DFT results

[MACE-MPA-0 (machine-learned potential)] ZnHg3S4 [P-43m]: conventional cell volume = 201.4 Å³, number of formula units Z = 1
[HSE06] ZnPb3Te4 [R3m]: conventional cell volume (hexagonal axes) = 996.3 Å³, number of atoms in the cell = 24
[r²SCAN] PdFr2Sb [Amm2, no. 38]: conventional cell volume (16 atoms) = 698.6 Å³, volume per atom = 43.66 Å³
[PBEsol] LaCdSi [I41md]: conventional cell volume = 291.5 Å³, number of atoms in the cell = 12, volume per atom = 24.29 Å³
[LDA] chromium disulfide [Fd-3m, no. 227]: conventional cell volume (Z = 16) = 760.3 Å³
[PBE] Li4GeO4 [Cmcm]: conventional cell volume (36 atoms) = 355.3 Å³
[PBEsol] CuAg9 [C2/m, no. 12]: conventional cell volume = 323.2 Å³, number of formula units Z = 2
[r2SCAN+rVV10] Bi23MoAs8Te23Se [P1]: conventional cell volume = 1861 Å³, number of atoms in the cell = 56
[r2SCANh] InRbS2 [R-3m, no. 166]: conventional cell volume (hexagonal axes) = 302.7 Å³, number of formula units Z = 3
[PET-OMat-S (machine-learned potential)] Pt3Ru4 [I4/mmm, no. 139]: conventional cell volume (Z = 2) = 203.8 Å³
[GFN1-xTB (tight binding)] indium mononitride [P63/mmc, no. 194]: conventional cell volume (4 atoms) = 60.69 Å³, volume per atom = 15.17 Å³
[r²SCAN] Sc2AsSe [P4/mmm, no. 123]: conventional cell volume = 81.56 Å³, number of atoms in the cell = 4
[PBEsol] LaRu3Si2 [P6/mmm]: conventional cell volume = 97.97 Å³, number of formula units Z = 1
[r²SCAN] V-phase Ni4Ti4Si7: conventional cell volume (60 atoms) = 767.4 Å³
[HSE06] rock-salt PbSe [Fm-3m]: conventional cell volume = 235.1 Å³, number of formula units Z = 4
[r²SCAN] Ga4InHgS8 [P-42m, no. 111]: conventional cell volume = 328.3 Å³, number of formula units Z = 1, volume per atom = 23.45 Å³
[r²SCAN] Bi2In2Ca [P63/mmc, no. 194]: conventional cell volume = 343.9 Å³, number of formula units Z = 2
[r²SCAN] Be2MgLi3P3 [I4mm, no. 107]: conventional cell volume = 254.0 Å³, number of atoms in the cell = 18
[PET-OMat-S (machine-learned potential)] Ir9Mo [P-6m2, no. 187]: conventional cell volume = 146.5 Å³, number of atoms in the cell = 10, volume per atom = 14.65 Å³
[r2SCANh] Li3NbMo2Se4 [P-1]: conventional cell volume = 365.6 Å³, number of formula units Z = 2
[r2SCAN+SOC] GaAlN2 [Cm]: conventional cell volume = 174.2 Å³, number of formula units Z = 4
[r²SCAN] La2Pt6AlB [I4mm]: conventional cell volume (20 atoms) = 363.6 Å³
[r2SCAN+D3(BJ)] Be2RbBO3F2 [R32, no. 155]: conventional cell volume (hexagonal axes) = 330.2 Å³, number of formula units Z = 3
[HSE06] In2Zr2Sc4ON [I4/mmm, no. 139]: conventional cell volume = 353.3 Å³, number of atoms in the cell = 20, volume per atom = 17.67 Å³